Calculated properties

Calculations on LaAlH6 (space group R-3m, No. 166) with LDA yield a cell volume (hexagonal axes) of 220.0 Å³ and a number of atoms in the cell of 24.
Calculations on TaNi2Ga (space group Fm-3m) with GGA-PBEsol yield a cell volume (16 atoms) of 205.9 Å³.
Calculations on Ca2GaN (space group Cmcm, No. 63) with r²SCAN yield a cell volume of 324.5 Å³, a number of formula units Z of 4 and a volume per atom of 20.28 Å³.
Calculations on Mo3Hg (space group Pm-3n, No. 223) with r²SCAN yield a cell volume of 131.0 Å³, a number of formula units Z of 2 and a volume per atom of 16.38 Å³.